First-principles data

crystal  space group  functional  result
VTaO<sub>4</sub>  I4<sub>1</sub>md  r²SCAN+U  root-mean-square displacement of Ta along one axis at 298 K 0.063 angstrom; root-mean-square displacement of V along one axis at 298 K 0.063 angstrom; root-mean-square displacement of O along one axis at 298 K 0.075 angstrom
Cs2Al2O(AsO4)2  P-1  r²SCAN  root-mean-square displacement of Cs along one axis at 298 K 0.152 angstrom; root-mean-square displacement of Al along one axis at 298 K 0.102 angstrom; root-mean-square displacement of As along one axis at 298 K 0.100 angstrom; root-mean-square displacement of O along one axis at 298 K 0.140 angstrom
IrYBa<sub>3</sub>O<sub>6</sub>  R-3c  r²SCAN  root-mean-square displacement of Ba along one axis at 298 K 0.079 angstrom; root-mean-square displacement of Y along one axis at 298 K 0.065 angstrom; root-mean-square displacement of Ir along one axis at 298 K 0.059 angstrom; root-mean-square displacement of O along one axis at 298 K 0.085 angstrom
MnNaSb  P4/nmm  r²SCAN  root-mean-square displacement of Na along one axis at 298 K 0.149 angstrom; root-mean-square displacement of Mn along one axis at 298 K 0.109 angstrom; root-mean-square displacement of Sb along one axis at 298 K 0.105 angstrom